Computed values

Compound, Space group, Method, Imaginary part of the interband dielectric function at 3 eV, Imaginary part of the interband dielectric function at 5 eV
AcMgZn2In, "I-4m2, #119", r2SCAN meta-GGA, 18, 4.0